Q: What does r2SCAN give for orthorhombic RhIr3Si2 [Pmc21, orthorhombic]?
A: The volume of the unit cell (12 atoms) is 160.4 Å³.

Q: What does r2SCAN give for monoclinic NdO(OH) [P21, monoclinic]?
A: The volume of the unit cell (8 atoms) is 100.3 Å³.

Task: estimate the r2SCANh result for rhombohedral Bi6O8S [R-3, rhombohedral].
Answer: volume of the unit cell (hexagonal axes) 844.6 Å³ and number of formula units Z 3

Task: estimate the r2SCAN+U result for Co2O3 [Fddd].
Answer: volume of the unit cell (80 atoms) 734.4 Å³